Computed values

Crystal  Space group  Theory  Remark  Result
Zn<sub>4</sub>Mn<sub>3</sub>Fe  #123  r2SCAN  another spin order may be lower  magnetic moment 12.23 μB per formula unit
pyrite-type RhSe2  Pa-3  revPBE  -  magnetic moment 0.00 μB per formula unit
V<sub>2</sub>NdPbO<sub>5</sub>  #123  PBEsol  doubtful: the cells may be in different spin or electronic states, so their differences needn't come from the stated change; another spin order may be lower  total magnetic moment per formula unit 4.55 μB
ScFr<sub>6</sub>Sb<sub>3</sub>  #11  r²SCAN+rVV10  -  total spin moment 0.00 μB per formula unit
Eu<sub>2</sub>NaS<sub>3</sub>  #71  r2SCAN  -  magnetic moment 13.00 μB per formula unit
PbNaF<sub>3</sub>  #161  r2SCAN  -  magnetic moment 0.00 μB per formula unit
Ni<sub>3</sub>O<sub>4</sub>  #65  r²SCAN+U  -  net magnetic moment 0.00 μB/formula unit
VAlNaO<sub>4</sub>  #36  r2SCAN  -  total magnetic moment 0.00 μB per formula unit